Computed values

trigonal Na2U3F12 in No. 143 by PBEsol (remark: the magnetic order is undecided) -> total magnetic moment per formula unit 8.00 μB
MnNi5 in P-62m by r²SCAN -> total magnetic moment per formula unit 6.91 μB
L12 Fe3Pt in Pm-3m by v2-sregTM -> total magnetic moment per formula unit 8.77 μB
orthorhombic ScVB4 in No. 47 by r²SCAN -> total magnetic moment per formula unit 0.00 μB
monoclinic Cs3Ag2AuBi2 in No. 12 by r²SCAN+rVV10 -> total magnetic moment per formula unit 0.00 μB
monoclinic Li2Mn2Nb2O9 in No. 15 by PBE+U (remark: another spin order may be lower) -> total magnetic moment per formula unit 8.00 μB
orthorhombic Mn2Mg5Ga in No. 55 by MS0 (remark: another spin order may be lower) -> total magnetic moment per formula unit 7.57 μB
cubic BaPb3S4 in No. 221 by r²SCAN+rVV10 -> total magnetic moment per formula unit 0.00 μB
cubic NbCrCo2 in No. 225 by r²SCAN -> total magnetic moment per formula unit 5.0 μB
triclinic SrCo2(AsO4)2 in No. 2 by r²SCAN+U -> total magnetic moment per formula unit 0.00 μB
tetragonal Ca4RuMnO8 in No. 123 by PBE+U (remark: another spin order may be lower) -> total magnetic moment per formula unit 4.49 μB
rhombohedral Pa2GeS in No. 166 by r²SCAN -> total magnetic moment per formula unit 0.00 μB
trigonal VMo3Se5Te3 in No. 156 by rVV10 (remark: another spin order may be lower) -> total magnetic moment per formula unit 0.84 μB
hexagonal Sc4Fe3Co5 in No. 187 by r²SCAN -> total magnetic moment per formula unit 12.18 μB
orthorhombic CuMnAsO4 in No. 62 by r²SCAN -> total magnetic moment per formula unit 0.00 μB
MoVS3Se in P3m1 by optB88-vdW -> total magnetic moment per formula unit 0.66 μB
defect chalcopyrite HgAl2Se4 by r²SCAN+rVV10 -> total magnetic moment per formula unit 0.00 μB
tetragonal Lu2Ni4InBi in No. 123 by r²SCAN -> total magnetic moment per formula unit 0.00 μB
Ti2ReHg in Fm-3m by r²SCAN+rVV10 -> total magnetic moment per formula unit 0.00 μB
tetragonal Hf2Zn in No. 139 by r²SCAN -> total magnetic moment per formula unit 0.00 μB
monoclinic CrNiB8 in No. 12 by LDA -> total magnetic moment per formula unit 0.00 μB
tetragonal ZrZn2Sn in No. 123 by r²SCAN -> total magnetic moment per formula unit 0.00 μB
trigonal Cs2LiVI6 in No. 164 by vdW-DF2 (remark: other calculations of this phase find no net moment) -> total magnetic moment per formula unit 2.02 μB
monoclinic NiFe2Se4 in No. 12 by PBEsol (remark: other calculations of this phase find no net moment) -> total magnetic moment per formula unit 1.24 μB
monoclinic Sr23CdNi24O72 in No. 8 by r²SCAN+U -> total magnetic moment per formula unit 0.00 μB
monoclinic Tl3Cr2PaS6 in No. 12 by r²SCAN -> total magnetic moment per formula unit 0.00 μB
monoclinic RbFe(S2O3)2 in No. 12 by r²SCAN+U -> total magnetic moment per formula unit 0.00 μB
tetragonal Mn3FeRh2 in No. 123 by OFR2 (remark: another spin order may be lower) -> total magnetic moment per formula unit 11.21 μB
rhombohedral Ta3WOs5Ir3Zn4 in No. 160 by r²SCAN -> total magnetic moment per formula unit 0.00 μB
Ba16LaCu7TaTe7O48 in Cmmm by r²SCAN (remark: the magnetic order is undecided) -> total magnetic moment per formula unit 1.00 μB
monoclinic Pd3PtAg in No. 12 by r²SCAN -> total magnetic moment per formula unit 1.17 μB
double perovskite Sr2ZnWO6 in No. 14 by r²SCAN -> total magnetic moment per formula unit 0.00 μB